formula	space group	system	theory	result
K3RbBeAs2	R3m	-	r2SCAN	wavenumber of the lowest-lying optical phonon at the Brillouin zone centre (negative if imaginary) 40.28 cm⁻¹; average ε∞ 4.221; directionally averaged long-wavelength refractive index 2.054
Sr2LaTaO6	R-3	-	PBEsol	wavenumber of the lowest-lying optical phonon at the Brillouin zone centre (negative if imaginary) 77.79 cm⁻¹; average ε∞ 4.477; directionally averaged long-wavelength refractive index 2.116; birefringence (ne − no) -0.025
Cs2PbCl2At2	I4/mmm	-	HSE06	wavenumber of the lowest-lying optical phonon at the Brillouin zone centre (negative if imaginary) 21.23 cm⁻¹
Cs2AgRhCl6	P-3m1	-	PET-OMAD-S (machine-learned potential)	wavenumber of the lowest-lying optical phonon at the Brillouin zone centre (negative if imaginary) 39.02 cm⁻¹
ordered Hg0.25Zn0.75Se0.25Te0.75	R3m	-	r2SCAN	wavenumber of the lowest-lying optical phonon at the Brillouin zone centre (negative if imaginary) 21.22 cm⁻¹
chalcopyrite AgGaS2	I-42d	uniaxially strained by +1.5% along [001], zero transverse strain	PBEsol	wavenumber of the lowest-lying optical phonon at the Brillouin zone centre (negative if imaginary) 38.17 cm⁻¹
Ga2ZnGeO6	R3	-	HISS+SOC	wavenumber of the lowest-lying optical phonon at the Brillouin zone centre (negative if imaginary) 127.7 cm⁻¹
KInO2	P63/mmc	+2% biaxial strain in the (11-20) plane, other dimensions held	MACE-MPA-0 (machine-learned potential)	wavenumber of the lowest-lying optical phonon at the Brillouin zone centre (negative if imaginary) 41.48 cm⁻¹